First-principles data

Task: estimate the r²SCAN+rVV10 result for orthorhombic strontium azide in Fddd, orthorhombic.
Answer: bulk modulus 46 GPa
Measurements on Sr(N3)2 (Fddd) find a bulk modulus of 26 GPa.

Task: estimate the HSE06 + SOC result for valence-band holes in rhombohedral Ba3MgPtO6 in R-3c, rhombohedral (remark: The holes are so heavy that they may hop rather than move in bands, which the calculation assumes).
Answer: Seebeck coefficient at 600 K (doping 1e+18 per cm³) 772 μV/K, Seebeck coefficient at 600 K (doping 1e+19 per cm³) 573 μV/K, Seebeck coefficient at 600 K (doping 1e+20 per cm³) 375 μV/K and Seebeck coefficient at 600 K (doping 1e+21 per cm³) 172 μV/K

Task: estimate the LDA result for tetragonal SrCaCu4O4 in I-4m2, tetragonal (applied [100]–[001] shear of +2.25%) (remark: doubtful: the cells may differ in a second way, such as a distortion that only some of them made, so their differences needn't come from the stated change).
Answer: calculated band gap 1.62 eV

Q: What does r²SCAN+rVV10 give for cubic TiRu(110) on a β-Ta2N(10-10) substrate?
A: The work of separation is 4.24 J/m², the shortest distance across is 2.17 Å and the contact potential is 0.41 eV.

Q: What does PBEsol give for rhombohedral Ta2Fe3Co in R-3m, rhombohedral (parallel spin configuration) (remark: doubtful)?
A: The net moment is 0.49 μB per atom.

Task: estimate the r²SCAN result for HfRhSi in Pnma.
Answer: bulk modulus 203 GPa

Task: estimate the r²SCAN result for Sb replacing Se (Sb_Se) in orthorhombic Cd6SSe2Te3 in Pmm2, orthorhombic (sublattice concentration 1/4) (remark: doubtful: the moment doesn't fit the electron count, so bands are partly filled on this k-mesh).
Answer: net spin moment of the cell 0.778 μB and largest spin moment on one atom 0.241 μB

Task: estimate the r²SCAN result for hexagonal beryllium polonide in P63mc, hexagonal.
Answer: r2SCAN gap without the coupling 2.10 eV

Q: What does r²SCAN give for tetragonal LaRuGa in P4/nmm, tetragonal?
A: The interband ε2 (3 eV) is 15 and the interband ε2 (5 eV) is 7.6.

Q: What does r²SCAN give for orthorhombic Ta3Mo in Immm, orthorhombic?
A: The density of states within about 0.2 eV of the Fermi level is 0.886 states/eV per atom and the mean Fermi velocity is 4.843 10⁵ m/s.

Task: estimate the HSE06 result for PbBiO2At in I4mm.
Answer: calculated least direct gap 2.39 eV, calculated band gap with spin-orbit coupling 1.00 eV and calculated least direct gap with spin-orbit coupling 1.06 eV

Task: estimate the r²SCAN+rVV10 result for Fm-3m Rh(110) on Pm-3m TiTc(110).
Answer: work of separation 5.08 J/m², shortest distance across 2.41 Å and contact potential -0.0719 eV

Q: What does r²SCAN shifted to the HSE06 gap give for monoclinic Na2Sc2RhO6 in C2/m, monoclinic?
A: The calculated onset above band gap is 0.20 eV, the onset of direct absorption at 10 per μm is 2.06 eV and the efficiency of an ideal solar cell 0.5 μm thick by direct absorption is 14.8 %.

Task: estimate the PBEsol result for tetragonal AlGa2 in I4/mmm, tetragonal (using the InGa2 cell parameters).
Answer: calculated band gap 0.00 eV

Task: estimate the r²SCAN result for Co substituting for Rh in Sr2Rh2Ga3 in C2/m (1 in 8) (remark: doubtful: the cells may differ in a second way, such as a distortion that only some of them made, so their differences needn't come from the stated change).
Answer: density of states within about 0.4 eV of the Fermi level 0.424 states/eV per atom

Q: What does r²SCAN give for trigonal Ti4WIr in P-3m1, trigonal?
A: The plasma frequency is 3.42 eV, the rms Fermi velocity is 2.56 ×10⁵ m/s, the resistivity times mean free path is 11.7 ×10⁻¹⁶ Ω m², the lowest plasma frequency is 3.32 eV, the highest plasma frequency is 3.62 eV and the resistivity times mean free path along best axis is 11.2 ×10⁻¹⁶ Ω m².

Q: What does r²SCAN give for orthorhombic La2Al3Sn in Pmm2, orthorhombic?
A: The unscreened plasma energy of free electrons is 3.35 eV, the least unscreened plasma energy over polarisations is 2.93 eV, the lowest plasmon is 12.80 eV, the sunlight absorbed by an opaque piece is 48 %, the daylight through a 10 nm film is 30 % and the width of hyperbolic range is 0.00 eV.

Q: What does HSE06 with spin-orbit coupling where it matters, at 300 K give for chalcopyrite zinc germanium arsenide?
A: The density-of-states mass of the electrons in HSE06 is 0.06 mₑ.

Q: What does r²SCAN give for La2Pt6CuB in R-3m?
A: The states at the Fermi level per eV per atom of its element (La 5d) is 0.27, the states at the Fermi level per eV per atom of its element (La 4f) is 0.038, the states at the Fermi level per eV per atom of its element (Pt 5d) is 0.22, the states at the Fermi level per eV per atom of its element (Cu 3d) is 0.097 and the states at the Fermi level per eV per atom of its element (B 2p) is 0.32.

Q: What does r²SCAN give for tetragonal LaMo2Ge2C in P4/mmm, tetragonal (remark: metallic, and in good metals electrons carry most of the heat)?
A: The bulk over shear modulus is 1.66, the longitudinal sound speed is 6.10 km/s, the transverse sound speed is 3.53 km/s, the mean sound speed is 3.91 km/s, the Debye temperature is 453 K and the minimum lattice thermal conductivity is 1.1 W/(m K).

Q: What does HSE06 give for the rhombohedral Co3InSnS2(01-12) surface in R-3m, rhombohedral (terminated by S over 2 Co, from the bulk band edges)?
A: The surface ionization energy is 5.70 eV.

Task: estimate the r²SCAN with HSE06 band edges result for F replacing O (F_O) in monoclinic Bi2(SeO3)2(SeO4) in C2/c, monoclinic (8f site at (0.21, 0.4, 0.02), in equilibrium with the host's decomposition products).
Answer: formation energy with Fermi level in mid gap 1.27 eV

Q: What does r²SCAN give for YbNi4Au in F-43m?
A: The unscreened plasma energy of free electrons is 3.13 eV, the lowest plasmon is 9.73 eV, the plasmonic quality −ε1/ε2 at 633 nm is 0.43, the sunlight absorbed by an opaque piece is 36 %, the daylight through a 10 nm film is 22 % and the mean interband ε2 from 800 to 2500 nm is 47.

Task: estimate the GAM result for cubic CrIn4 in Im-3m, cubic.
Answer: energy of formation 0.39 eV per atom